At the r2SCAN+rVV10 shifted to the HSE06 gap level, C₂H₄N₂O₂ [P2₁/c, no. 14] shows a refractive index at 589 nm at 25° to the c axis of 1.50, a refractive index n along [010] at λ = 589 nm of 1.98 and a RI at 589 nm (vibration direction 31° from a) of 2.31.
At the r2SCAN+rVV10 level, a B2 NdCd(111)/orthorhombic AuSn₄(010) junction shows a work of separation of 2.08 J m⁻², a minimum atom–atom distance between film and substrate of 2.80 angstrom and a ΔΦ (NdCd relative to AuSn₄) of -1.78 eV.
At the r2SCAN level, ordered Sc₂In₀.₅Al₀.₅ [P6̄m2, no. 187] shows a bulk modulus of 72 GPa.
According to r2SCAN, NiPdGe₂ [Pmc2₁, no. 26] has a stiffness coefficient c44 of 98.2 GPa, a stiffness coefficient c55 of 89.1 GPa and a stiffness coefficient c66 of 71.6 GPa.
At the r2SCAN+rVV10 level, a hexagonal MoN(101̄0)/cubic SiGe(110) junction (remark: this method failed a lab check: work of separation) shows a work of separation of 2.85 J m⁻².
At the PBEsol level, YIn₆GaN₈ [P3m1, no. 156] shows a lowest optical phonon frequency at Γ (imaginary shown as negative) of 31.47 cm-1, a directionally averaged lattice thermal conductivity κ_L at 300 K of 35.41 W/(m K), a κ_L perpendicular to c at 300 K of 43.48 W/(m K), a phonon thermal conductivity along the c-axis at 300 K of 19.27 W/(m K) and a mean phonon thermal conductivity κ_ph at 300 K, excluding phonon-isotope scattering of 35.78 W/(m K).
At the r2SCAN level, GdCdSn2 [P4/mmm] shows a ρλ along the worst axis of 16.6 ×10⁻¹⁶ Ω m².
According to r2SCAN+rVV10, CaHI [P4/nmm, no. 129] has a hull distance of 0.0 meV atom⁻¹, a cohesive energy per atom of 3.31 eV/atom, a ρ of 3.97 g/cm3 and a DFT+SOC formation energy of -1.296 eV/atom. In experiments on CaHI (P4/nmm), the density is 3.76 g/cm³ (PbFCl type).